DFT results

Formula; Space group; Theory; Result
Yb3Ga8; Immm; r2SCAN meta-GGA; "energy above hull 12 meV/atom; cohesive energy 3.16 eV/atom; states at Fermi level 0.58 per eV per atom; unenhanced Sommerfeld coefficient 15.1 mJ/(mol K²); density 8.05 g/cm³; formation energy with spin-orbit coupling -0.547 eV/atom"
Rb2CuCrSe4; Fddd; r2SCAN+rVV10; "energy above hull 56 meV/atom; cohesive energy 3.40 eV/atom; states at Fermi level 0.45 per eV per atom; unenhanced Sommerfeld coefficient 8.40 mJ/(mol K²); density 4.42 g/cm³"